Computed values

ordered LaInTe₀.₅Se₁.₅ (space group No. 6); r²SCAN+SOC; computed band gap 0.16 eV
amorphous Al₀.₇₈Si₀.₂₂O₁.₆₁; r²SCAN+rVV10 (remark: a learned potential made the glass); density 3.03 g/cm³
Si₃C₂ (space group No. 8), -1.6% biaxial strain in the (001) plane; GGA-PBEsol; lowest optical phonon at the zone centre (negative if imaginary) 149.3 cm⁻¹
InMgCa₂ (space group No. 63); r²SCAN; nearest neighbours (Mg–In) 2.94 Å; nearest neighbours (Ca–In) 3.32 Å
FrFeTe2 (space group Immm); r²SCAN+rVV10; mean Bader basin volume (Fr) 43.9 Å³; mean Bader basin volume (Fe) 14.8 Å³; mean Bader basin volume (Te) 47.5 Å³
CuBaTeF (space group No. 129); PBE+D3; formation energy -1.94 eV/atom
SnCdNa₂Cl₆ (space group No. 146), substitutional selenium impurity at the chlorine site (SeCl) (site 1 of 2), 1 in 24; GGA-PBEsol; substitution energy 2.37 eV
BeMnCaAs₂ (space group No. 156), (011̄1) surface plane; r²SCAN; surface energy 0.52 J/m2
AgCe₃S₆ (space group No. 36); r²SCAN; electron mass (along a) 13 m_e
CrSiSe₃ (space group No. 148), at 300 K; r²SCAN+rVV10; frequency below which heat is carried (50%) 54 cm-1; frequency below which heat is carried (90%) 98 cm-1
TmCu2In (space group Fm-3m); r²SCAN; colour CIELAB (L*) 77; colour CIELAB (a*) -6; colour CIELAB (b*) 9; colour CIELAB (C*) 10
Mg2SeS (space group P3m1), F on S's site; r²SCAN with HSE06 band edges; zero phonon line (hole capture at charge 0) 3.02 eV; relaxation energy (hole capture at charge 0) 1.08 eV; emission peak if radiative (hole capture at charge 0) 1.94 eV; emission width at 300 K (hole capture at charge 0) 0.59 eV
MnRhGa (space group P3m1), (0001) surface; r²SCAN; surface energy 1.45 J/m2
zinc-blende gallium monoarsenide (space group No. 216); AM05; isotropic shear modulus 43.9 GPa; isotropic Young's modulus 108 GPa; isotropic Poisson's ratio 0.232; elastic constant C11 108 GPa; elastic constant C12 46.9 GPa; elastic constant C13 46.9 GPa; vs experimental value: shear modulus 48.7 GPa, Young's modulus 123 GPa, Poisson's ratio 0.24, C11 118.1 GPa, C12 54.8 GPa
PdCaTe (space group No. 194), holes; r²SCAN + spin-orbit coupling (remark: The undoped crystal's own electrons and holes change the coefficient by 10 μV/K or more up to 10¹⁸ per cm³ at 300 K, up to 10¹⁹ at 600 K and up to 10²⁰ at 900 K, and the second set's often at heavier doping and lower temperature too. Those values hang on the gap, and on giving electrons and holes the same relaxation time. r2SCAN usually makes a gap too narrow. HSE06 gives these bands a gap of 0.14 eV); Seebeck coefficient at 300 K (doping 1e+18 per cm³) 61 μV/K; Seebeck coefficient at 300 K (doping 1e+19 per cm³) 144 μV/K; Seebeck coefficient at 300 K (doping 1e+20 per cm³) 51 μV/K
Mg₃CaGe₂ (space group No. 12); r²SCAN; field gradient Vzz (Ca) 2.57 ×10²¹ V/m²; field gradient's asymmetry (Ca) 0.14; quadrupole coupling size (Ca) 2.54 MHz; highest NQR line (Ca) 0.543 MHz
AgAl5S8 (space group F-43m); r²SCAN; hydrostatic bulk modulus 91.7 GPa
C₆H₁₈N₂O₆S₂Zn (space group No. 15); r²SCAN+rVV10; mean electron effective mass 4.30 m_e
Ra₄NaB₃N₆ (space group No. 229); r²SCAN; shear modulus 28 GPa; Young's modulus 73 GPa
Dy2Si2O7 (space group P-1); r²SCAN; electron density of states mass 0.55 m_e; effective density of conduction states at 300 K 1e+19 per cm³; distance to the next conduction band 0.39 eV; hole mass 16 m_e; hole density of states mass 8.5 m_e; effective density of valence states at 300 K 6.2e+20 per cm³
Sn₂HgBeAs₄ (space group No. 121); r²SCAN+rVV10; formation energy -0.14 eV/atom
Al₃NiTi₂ (space group No. 194); GGA-PBEsol; lattice constant a 5.100 Å; lattice constant c 7.761 Å; density 4.472 g/cm³; mean distance to the nearest neighbour 2.569 Å; shortest distance between two atoms 2.442 Å
HfCoO₃ (space group No. 186); r²SCAN+U; volume 11.8 Å³/atom
Au₈Pd₂Y (space group No. 12); r²SCAN; mean interband ε2 from 800 to 2500 nm 41